orthorhombic Sr2InSn6 (space group Immm) was studied in r2SCAN, where its electrons per atom (filled shells, In 5s) equals 1.3, its band centre from the Fermi level (filled shells, In 5s) equals -5.56 eV, its electrons per atom (filled shells, In 5p) equals 1.8, its band centre from the Fermi level (filled shells, In 5p) equals -3.49 eV, its electrons per atom (filled shells, Sn 5s) equals 1.6 and its band centre from the Fermi level (filled shells, Sn 5s) equals -7.25 eV.

Within r2SCAN, cubic Co21Sn2B6 (space group Fm-3m) is found to have an electrons per atom (filled shells, Co 3d) of 7.8, a band centre from the Fermi level (filled shells, Co 3d) of -2.48 eV, an electrons per atom (filled shells, Sn 5s) of 1.4, a band centre from the Fermi level (filled shells, Sn 5s) of -8.84 eV, an electrons per atom (filled shells, Sn 5p) of 3.0 and a band centre from the Fermi level (filled shells, Sn 5p) of -4.52 eV.

trigonal Cs3In2F9 (space group P-3m1) was studied in r2SCAN, where its electrons per atom (filled shells, F 2p) equals 5.7 and its band centre from the valence band top (filled shells, F 2p) equals -1.13 eV.

Within r²SCAN+rVV10, orthorhombic YTeS (space group Immm) is found to have an electrons per atom (filled shells, Y 4d) of 1.8, an electrons per atom (filled shells, Te 5s) of 1.8, a band centre from the Fermi level (filled shells, Te 5s) of -11.20 eV, an electrons per atom (filled shells, Te 5p) of 4.3, a band centre from the Fermi level (filled shells, Te 5p) of -2.72 eV and an electrons per atom (filled shells, S 3p) of 4.8.